DFT results

Calculations on AgCu$_2$SbSe$_4$ [No. 121] with r²SCAN yield a conventional cell volume of 386.6 Å³ and a number of atoms in the cell of 16.
With LDA, we obtain for Cs$_3$Bi$_2$I$_6$Cl$_3$ [No. 164] a unit-cell volume (Z = 1) of 541.2 Å³.
Calculations on Sr4SeSBr4 [C2/m] with LDA yield a unit-cell volume of 622.8 Å³, a number of atoms in the cell of 20 and a volume per atom of 31.14 Å³.
Calculations on Mn2FeAs [F-43m] with PBEsol yield a unit cell volume (Z = 4) of 179.1 Å³ and a volume per atom of 11.19 Å³.
Calculations on GeSnSiN$_4$ [No. 8] with PBE yield a unit-cell volume (Z = 4) of 300.9 Å³.
Calculations on Ta$_2$V$_4$C$_3$N$_3$ [No. 156] with MACE-MPA-0 (machine-learned potential) yield a cell volume V (12 atoms) of 114.9 Å³.
Calculations on Ca$_6$Au$_2$Si$_9$ [No. 42] with r²SCAN yield a unit cell volume of 2987 Å³ and a number of formula units Z of 8.
Calculations on PtNiGe$_2$ [No. 26] with PET-OMat-S (machine-learned potential) yield a cell volume V (Z = 2) of 121.9 Å³.
Calculations on ZnCdSn2O6 [R3] with PBE yield a unit cell volume (hexagonal axes) of 382.1 Å³, a number of formula units Z of 3 and a volume per atom of 12.74 Å³.
With r²SCAN, we obtain for ZnAl$_8$ [No. 139] a conventional cell volume (18 atoms) of 284.0 Å³.
Calculations on MgHgO2 [R-3m] with r²SCAN yield a volume of the unit cell (hexagonal axes, 12 atoms) of 159.9 Å³.
With HSE06, we obtain for xenotime-type ScAsO$_4$ a cell volume V of 278.5 Å³, a number of atoms in the cell of 24 and a volume per atom of 11.61 Å³.